Simulation summary

Formula	Space group	Functional	n∞	High-frequency relative permittivity	Index of refraction at 589 nm	Long-wavelength Δn	Optical birefringence at 589 nm	Energy at which direct absorption first reaches 1 per micrometre [eV]
ScPSe3S	P-1	r²SCAN+rVV10 shifted to the HSE06 gap	2.60	6.78	2.93	0.316	0.476	2.13